Computed values

- monoclinic MoS2Br12 (C2/m, #12): HSE computed electronic band gap 1.3 eV
- tetragonal GaAl4As2Bi3 (I-4m2, #119), fixed GaAl4As2Sb3 cell: PBE0 computed electronic band gap 1.6 eV